Computed values

cubic intermetallic PtAg3 (Pm-3m) by DFT-PBEsol => lowest zone-centre optic mode frequency (negative when imaginary) 118.0 cm⁻¹
xenotime-type ScAsO4, F at the O position (FO), in the growth that favours it most by r2SCAN with HSE06 band edges => energy of formation for net charge +1 with the electron chemical potential at the VBM -1.82 eV, energy of formation for net charge 0 with the electron chemical potential at the VBM 2.07 eV, energy of formation for net charge -1 with the electron chemical potential at the VBM 5.40 eV